Computed values

When a F monovacancy (V(F)) in niobium oxytrifluoride (NbOF3) (Cmcm, no. 63) (8g site at (0.22, 0.29, 0.25), under growth conditions most favorable to the defect) is calculated with r²SCAN+rVV10 with HSE06 band edges (remark: further charges may be stable), the formation energy with Fermi level at valence band top (charge +1) is -3.47 eV.
We ran r²SCAN with HSE06 band edges on a substitutional N impurity at the O site (N(O)) in F2Mg2O3Se (Pnma, no. 62) (Wyckoff 4c, x = 0.16, y = 0.25, z = 0.1, in the chemical potential limit that most favors the defect) and found that its formation energy with Fermi level at valence band top (charge +1) is 3.40 eV, its formation energy with Fermi level at valence band top (charge 0) is 3.85 eV and its formation energy with Fermi level at valence band top (charge -1) is 6.84 eV.